With r2SCAN+rVV10 shifted to the HSE06 gap, we obtain for LiAg2CuBr4 (Pmn21) a refractive index at 589 nm (along a) of 1.95, a refractive index at 589 nm (along b) of 1.98 and a refractive index at 589 nm (along c) of 2.00.
With r2SCAN+rVV10 shifted to the HSE06 gap, we obtain for HfTe6Cl6 (Pbcm) a refractive index at 589 nm (along a) of 3.05, a refractive index at 589 nm (along b) of 2.92 and a refractive index at 589 nm (along c) of 3.39.
With r2SCAN shifted to the HSE06 gap, we obtain for Tl2PbMnO6 (R3) a refractive index at 589 nm (across c) of 3.38 and a refractive index at 589 nm (along c) of 3.35.
With r2SCAN+rVV10 shifted to the HSE06 gap, we obtain for RbAgHfSeS2 (P21/m) a refractive index at 589 nm (at 21° from a) of 2.54, a refractive index at 589 nm (at 42° from c) of 2.77 and a refractive index at 589 nm (along b) of 2.91.
Calculations on NpHBr5 (C2/c) with r2SCAN+rVV10 shifted to the HSE06 gap yield a refractive index at 589 nm (perpendicular to the bc plane) of 1.92, a refractive index at 589 nm (along b) of 2.04 and a refractive index at 589 nm (along c) of 2.18.
Calculations on C14H9BrOS (P21) with r2SCAN+rVV10 shifted to the HSE06 gap yield a refractive index at 589 nm (along b) of 1.90, a refractive index at 589 nm (at 42° from a) of 1.94 and a refractive index at 589 nm (at 41° from c) of 1.99.
Calculations on Li2LaIO6 (R-3) with r2SCAN shifted to the HSE06 gap yield a refractive index at 589 nm (across c) of 1.83 and a refractive index at 589 nm (along c) of 1.89.
With r2SCAN shifted to the HSE06 gap, we obtain for Na2UO4 (Pccn) a refractive index at 589 nm (along a) of 1.91, a refractive index at 589 nm (along b) of 1.90 and a refractive index at 589 nm (along c) of 1.91.